Simulation summary

Task: estimate the r²SCAN result for V2GaSn (space group No. 123).
Answer: unit cell volume (4 atoms) 67.28 Å³

Q: What does PET-OMat-S (machine-learned potential) give for TaV6N7 (space group No. 148)?
A: The volume of the unit cell (hexagonal axes, Z = 3) is 385.1 Å³ and the volume per atom is 9.170 Å³.

Task: estimate the r2SCAN+rVV10 result for Dy5Bi4Te (space group I4/m).
Answer: unit cell volume 606.2 Å³, number of atoms in the cell 20 and volume per atom 30.31 Å³

Q: What does r²SCAN give for CaRh6Si4 (space group No. 187)?
A: The volume of the unit cell (11 atoms) is 158.3 Å³.

Q: What does GGA-PBE give for Mn2Zn (space group No. 191)?
A: The unit cell volume (Z = 1) is 38.79 Å³ and the volume per atom is 12.93 Å³.

Q: What does GGA-PBEsol give for Pt4Rh (space group No. 87)?
A: The cell volume V (10 atoms) is 147.1 Å³.

Q: What does r²SCAN give for BaAu4Sn12 (space group No. 204)?
A: The volume of the conventional unit cell is 903.0 Å³ and the number of formula units Z is 2.

Q: What does r2SCAN+rVV10 give for VPt2Sb3 (space group No. 187)?
A: The cell volume V is 125.2 Å³, the number of atoms in the cell is 6 and the volume per atom is 20.86 Å³.